Simulation summary

## CdZn2Se3 (P31m)
PBEsol results
volume per atom: 24.2 Å³/atom

## La3NiAl2O9 (P321)
r2SCAN+U results
volume per atom: 11.1 Å³/atom

## DyCu4Ag (F-43m)
r2SCAN results
volume per atom: 14.7 Å³/atom

## Ti8Ge2C3N3 (P-3m1)
r2SCAN results
volume per atom: 11.4 Å³/atom